{"compound": "Ag2BeSnO4", "space_group": "I-4", "method": "r²SCAN+rVV10", "unit cell volume [Å³]": 204.2, "number of atoms in the cell": 16, "volume per atom [Å³]": 12.76}
{"compound": "Al4SbAs3", "space_group": "P-43m, no. 215", "method": "PET-OMAD-S (machine-learned potential)", "conventional cell volume (8 atoms) [Å³]": 195.1}
{"compound": "Al3Se3S", "space_group": "R-3m", "method": "SevenNet-0 (machine-learned potential)", "unit cell volume (hexagonal axes) [Å³]": 881.7, "number of formula units Z": 6, "volume per atom [Å³]": 20.99}
{"compound": "B2 BeCo", "method": "PBEsol", "unit cell volume [Å³]": 16.87, "number of atoms in the cell": 2}
{"compound": "strontium metaborate (SrB2O4)", "space_group": "Cccm, no. 66", "method": "MACE-MPA-0 (machine-learned potential)", "unit cell volume (Z = 4) [Å³]": 311.5, "volume per atom [Å³]": 11.12}
{"compound": "Ti6Te3Se", "space_group": "Amm2, no. 38", "method": "rVV10", "unit cell volume [Å³]": 436.7, "number of atoms in the cell": 20}
{"compound": "Ti3Al5", "space_group": "Pmmm, no. 47", "method": "EAM (force field)", "volume of the unit cell [Å³]": 133.1, "number of formula units Z": 1, "volume per atom [Å³]": 16.64}
{"compound": "La3Ni2PtZn3", "space_group": "P-62m, no. 189", "method": "r2SCAN", "cell volume [Å³]": 183.9, "number of formula units Z": 1}
{"compound": "BaHfP2O8", "space_group": "P-3m1", "method": "r2SCAN", "conventional cell volume (Z = 1) [Å³]": 178.7}
{"compound": "IST (In3SbTe2)", "space_group": "P-3m1, no. 164", "method": "r²SCAN+rVV10", "cell volume (6 atoms) [Å³]": 173.2, "volume per atom [Å³]": 28.87}
{"compound": "rubidium dichloroiodide (RbICl2)", "space_group": "R-3m, no. 166", "method": "rMS-RPBEl", "unit-cell volume (hexagonal axes, 12 atoms) [Å³]": 512.5}
{"compound": "K3NaTe2O6", "space_group": "P-3, no. 147", "method": "r2SCAN", "conventional cell volume [Å³]": 219.5, "number of atoms in the cell": 12}
{"compound": "Rb3CuMnO4", "space_group": "Cmcm, no. 63", "method": "PBE+U", "unit cell volume (Z = 4) [Å³]": 710.6, "volume per atom [Å³]": 19.74}
{"compound": "SnSi3", "space_group": "P2_1/m, no. 11", "method": "GFN1-xTB (tight binding)", "cell volume V [Å³]": 190.1, "number of formula units Z": 2}
{"compound": "VCoSi", "space_group": "F-43m, no. 216", "method": "r²SCAN+rVV10", "conventional cell volume [Å³]": 155.0, "number of formula units Z": 4, "volume per atom [Å³]": 12.92}
{"compound": "PtZn2", "space_group": "P-3m1", "method": "AM05", "unit cell volume [Å³]": 42.28, "number of atoms in the cell": 3, "volume per atom [Å³]": 14.09}
{"compound": "CaMg5Sn6", "space_group": "C2/m, no. 12", "method": "r2SCAN", "unit cell volume [Å³]": 580.1, "number of formula units Z": 2}
{"compound": "In4NSb3", "space_group": "Pmm2, no. 25", "method": "HSE06", "unit cell volume [Å³]": 231.3, "number of formula units Z": 1, "volume per atom [Å³]": 28.91}
{"compound": "FeCrTeO6", "space_group": "P42nm", "method": "r²SCAN+U", "cell volume (18 atoms) [Å³]": 191.2}
{"compound": "Zr4SiN5", "space_group": "R-3m, no. 166", "method": "PET-OMat-S (machine-learned potential)", "conventional cell volume (hexagonal axes) [Å³]": 340.8, "number of formula units Z": 3}
{"compound": "Sr2Au2Bi", "space_group": "P4/mbm", "method": "r²SCAN+SOC", "volume of the conventional unit cell (10 atoms) [Å³]": 286.7}
{"compound": "HgZnTe2", "space_group": "I-42d, no. 122", "method": "Stillinger-Weber (force field)", "unit cell volume [Å³]": 494.8, "number of formula units Z": 4}
{"compound": "RbTa2AsS2", "space_group": "P6_3/mmc, no. 194", "method": "r²SCAN+rVV10", "unit cell volume [Å³]": 233.6, "number of formula units Z": 2}
{"compound": "body-centered tetragonal indium", "method": "PET-OMat-S (machine-learned potential)", "conventional cell volume [Å³]": 55.02, "number of atoms in the cell": 2}